Calculated properties

Within PBEsol+DMFT at 600 K, paramagnetic, manganese molybdate (MnMoO4) [I41/a] (double counting: following, kelvin: 600) is found to have a paramagnet's gap by DMFT of 3.0 eV, a paramagnet's largest lasting local moment along one axis by DMFT of 4.8 μB and a largest instantaneous local moment along one axis by DMFT of 4.86 μB. Ba4Ti2O7 [C2/m] (double counting: fixed, kelvin: 600) was studied in PBEsol+DMFT at 600 K with a fixed double counting, paramagnetic, where its paramagnet's gap by DMFT equals 0.0 eV, its mass enhancement by DMFT equals 1.9, its electronic heat capacity coefficient γ by DMFT, per formula unit equals 34.3 mJ/(mol K²), its paramagnet's largest lasting local moment along one axis by DMFT equals 0.5 μB and its largest instantaneous local moment along one axis by DMFT equals 1.34 μB. Within PBEsol+DMFT at 600 K, paramagnetic, cubic MgTi2O4 (double counting: following, kelvin: 600) is found to have a paramagnet's gap by DMFT of 0.0 eV, a mass enhancement by DMFT of 2.0, an electronic heat capacity coefficient γ by DMFT, per formula unit of 22.7 mJ/(mol K²), a paramagnet's largest lasting local moment along one axis by DMFT of 0.5 μB and a largest instantaneous local moment along one axis by DMFT of 1.34 μB. Within PBEsol+DMFT at 600 K, paramagnetic, RaAgO2 [P4/mmm] (double counting: following, kelvin: 600) is found to have a paramagnet's gap by DMFT of 0.0 eV, a mass enhancement by DMFT of 1.0, an electronic heat capacity coefficient γ by DMFT, per formula unit of 1.5 mJ/(mol K²), a paramagnet's largest lasting local moment along one axis by DMFT of 0.0 μB and a largest instantaneous local moment along one axis by DMFT of 0.58 μB. inverse spinel Mn2FeO4 [Imma] (double counting: following, kelvin: 600) was studied in PBEsol+DMFT at 600 K, paramagnetic, where its paramagnet's gap by DMFT equals 2.0 eV, its paramagnet's largest lasting local moment along one axis by DMFT equals 4.8 μB and its largest instantaneous local moment along one axis by DMFT equals 4.80 μB. Within PBEsol+DMFT at 600 K with no U on the anions, paramagnetic, tetragonal spinel MnV2O4 [I41/a] (double counting: following, kelvin: 600) is found to have a paramagnet's gap by DMFT of 0.0 eV, a paramagnet's largest lasting local moment along one axis by DMFT of 4.7 μB and a largest instantaneous local moment along one axis by DMFT of 4.77 μB. Within PBEsol+DMFT at 600 K, paramagnetic, NiPdO2 [R-3m] (double counting: following, kelvin: 600) is found to have a paramagnet's gap by DMFT of 0.0 eV, a mass enhancement by DMFT of 3.1, an electronic heat capacity coefficient γ by DMFT, per formula unit of 30.0 mJ/(mol K²), a paramagnet's largest lasting local moment along one axis by DMFT of 1.1 μB and a largest instantaneous local moment along one axis by DMFT of 1.54 μB. Within PBEsol+DMFT at 600 K with a fixed double counting, paramagnetic, Mn3InB [Pm-3m] (double counting: fixed, kelvin: 600) is found to have a paramagnet's gap by DMFT of 0.0 eV, a paramagnet's largest lasting local moment along one axis by DMFT of 3.0 μB and a largest instantaneous local moment along one axis by DMFT of 3.28 μB. Within PBEsol+DMFT at 600 K with U = 6.7 eV and a fixed double counting, paramagnetic, Ni4Zn [I4/m] (u: 6.7, double counting: fixed, kelvin: 600) is found to have a paramagnet's gap by DMFT of 0.0 eV, a mass enhancement by DMFT of 1.7, an electronic heat capacity coefficient γ by DMFT, per formula unit of 47.2 mJ/(mol K²), a paramagnet's largest lasting local moment along one axis by DMFT of 0.2 μB and a largest instantaneous local moment along one axis by DMFT of 1.00 μB. Within PBEsol+DMFT at 600 K with a fixed double counting, paramagnetic, Mn3Ir5P [P4/nmm] (double counting: fixed, kelvin: 600) is found to have a paramagnet's gap by DMFT of 0.0 eV, a paramagnet's largest lasting local moment along one axis by DMFT of 3.1 μB and a largest instantaneous local moment along one axis by DMFT of 3.40 μB. Ba2Mn2CuAlP4 [P-4m2] (double counting: following, kelvin: 600) was studied in PBEsol+DMFT at 600 K, paramagnetic, where its paramagnet's gap by DMFT equals 0.0 eV, its paramagnet's largest lasting local moment along one axis by DMFT equals 4.3 μB and its largest instantaneous local moment along one axis by DMFT equals 4.39 μB. FeCo3NiAl3 [R-3m] (double counting: fixed, kelvin: 600) was studied in PBEsol+DMFT at 600 K with a fixed double counting, paramagnetic, where its paramagnet's gap by DMFT equals 0.0 eV, its paramagnet's largest lasting local moment along one axis by DMFT equals 2.4 μB and its largest instantaneous local moment along one axis by DMFT equals 2.65 μB.